1. ordered Mg0.75Zn0.25Se [P-43m], Zn antisite on the Mg site: the study of a defect in DD-RSH-CAM (with r2SCAN+rVV10's lattice and size correction) DD-RSH-CAM donor transition level below the conduction band minimum 3.59 eV, DD-RSH-CAM energy separation between the deepest defect level and the nearer of the VBM and CBM 0.51 eV